DFT results

| Compound | Space group | Theory | Result |
|---|---|---|---|
| MgCd3Zn2Te5S | Cm | HSE06 | cell volume 744.8 Å³; number of atoms in the cell 24 |
| ScAgO2 | P63/mmc | PET-OMAD-S (machine-learned potential) | cell volume 108.3 Å³; number of atoms in the cell 8 |
| InAlPAs | P3m1 | MACE-MPA-0 (machine-learned potential) | cell volume 99.02 Å³; number of atoms in the cell 4; volume per atom 24.76 Å³ |
| strontium cobalt nitride (Sr3CoN3) | P63/m | r2SCAN | cell volume 264.7 Å³; number of atoms in the cell 14; volume per atom 18.91 Å³ |
| TiWN | Imma | LDA | cell volume (Z = 4) 138.7 Å³ |
| SrCdSn2O6 | R3 | r²SCAN+D3(BJ)-ATM | cell volume (hexagonal axes) 411.3 Å³; number of atoms in the cell 30; volume per atom 13.71 Å³ |
| MgSi2O3(SO4)2 | C2 | HSE06 | cell volume 464.6 Å³; number of formula units Z 2; volume per atom 14.52 Å³ |
| CsMgH3 | R-3m | r²SCAN+rVV10 | cell volume (hexagonal axes) 733.0 Å³; number of formula units Z 9 |
| MgZrPdAg intermetallic | F-43m | PBEsol | cell volume (16 atoms) 283.5 Å³ |
| nickel platinum antimonide (NiPtSb2) | P-3m1 | r2SCAN | cell volume (Z = 1) 75.88 Å³ |
| epsilon-TaN | P-62m | r2SCAN | cell volume 68.48 Å³; number of formula units Z 3 |
| Pt2Au intermetallic | P-3m1 | PET-OMat-S (machine-learned potential) | cell volume (Z = 1) 48.88 Å³ |
| Zr4FeCu3 intermetallic | P4/mmm | r2SCAN | cell volume (8 atoms) 137.4 Å³; volume per atom 17.17 Å³ |
| calcium titanium oxide (CaTi2O4) | Cmcm | MACE-MPA-0 (machine-learned potential) | cell volume (28 atoms) 308.6 Å³ |
| lead tin sulfide (PbSnS2) | Pmc21 | rVV10 | cell volume (8 atoms) 212.2 Å³ |
| lithium yttrium bismuth telluride (Li2YBiTe4) | P2/m | HISS+SOC | cell volume (Z = 1) 233.2 Å³; volume per atom 29.15 Å³ |
| Ta2Nb2CN3 | Cm | SevenNet-l3i5 (machine-learned potential) | cell volume (16 atoms) 175.6 Å³ |
| Bi2In4SeTe8 | Cm | r²SCAN+D3(BJ) | cell volume 963.2 Å³; number of formula units Z 2 |
| manganese bismuth oxide (Mn2Bi3O7) | Cmc21 | PBE+U | cell volume (48 atoms) 697.4 Å³ |
| Mn2Fe3 intermetallic | C2/m | PBEsol | cell volume 107.1 Å³; number of formula units Z 2 |
| In2GaAlSb3As | P1 | HISS | cell volume (8 atoms) 237.3 Å³ |
| NiWO4 | P2/c | SevenNet-0 (machine-learned potential) | cell volume 134.6 Å³; number of formula units Z 2 |
| Bi4Se3S3 | Pmc21 | r²SCAN+D4 | cell volume 536.4 Å³; number of atoms in the cell 20 |
| MgZn3SeSTe2 | C2 | r2SCAN | cell volume (32 atoms) 819.6 Å³ |
| Na2LiRhSn4 intermetallic | P4/mmm | r²SCAN+rVV10 | cell volume (8 atoms) 169.7 Å³ |
| Mg2Au2Ag3 intermetallic | C2/m | r2SCAN | cell volume (14 atoms) 243.8 Å³; volume per atom 17.41 Å³ |
| Au3Cu | Pmmn | EAM (force field) | cell volume (8 atoms) 122.0 Å³ |
| Ga3AlP2As2 | I212121 | PET-OMat-S (machine-learned potential) | cell volume 711.8 Å³; number of formula units Z 4 |
| lanthanum cobalt oxide (LaCoO3) | Cm | r²SCAN+U | cell volume 147.8 Å³; number of formula units Z 2 |
| fcc Ir | Fm-3m | TPSS | cell volume (4 atoms) 57.31 Å³ |
| In5P3Sb2 | I-4m2 | r2SCAN | cell volume 585.7 Å³; number of atoms in the cell 20 |
| InAl3SbAs3 | P3m1 | LDA | cell volume 199.7 Å³; number of atoms in the cell 8; volume per atom 24.97 Å³ |